First-principles data

## MgCdCu3Al in P6_3mc
r²SCAN results
unit cell volume (12 atoms): 175.0 Å³
volume per atom: 14.59 Å³

## Nb2CSb MAX phase in P6_3/mmc
PET-OMAD-S (machine-learned potential) results
cell volume V: 124.6 Å³
number of formula units Z: 2
volume per atom: 15.57 Å³

## Cr5O12 in Pbcn
r2SCAN+U results
cell volume (Z = 4): 808.5 Å³
volume per atom: 11.89 Å³

## Sr2ZnGa3 in Cm
PET-OMat-S (machine-learned potential) results
volume of the unit cell: 289.9 Å³
number of formula units Z: 2